[DD-RSH-CAM with spin-orbit coupling] Dion–Jacobson RbLaNb2O7 [Imma]: calculated bandgap difference (lowest direct − fundamental, DD-RSH-CAM) = 0.02 eV